Simulation summary

With DFT (r2SCAN), we obtain for BaCu2Si (Cmcm) a position of the reflectivity dip of 420 nm and a reflectance at the local minimum of the reflection spectrum of 37 %.